First-principles data

- amorphous Nb37La36Hf27 oxide: r2SCAN+rVV10 (remark: a learned potential made the glass; this method failed its lab check; its conductivities tend to be low) κ_AF(100 K) 0.390 W/m·K, κ_AF(150 K) 0.525 W/m·K, κ_AF(200 K) 0.624 W/m·K, κ_AF(250 K) 0.695 W/m·K, κ_AF(400 K) 0.810 W/m·K, κ_AF(500 K) 0.846 W/m·K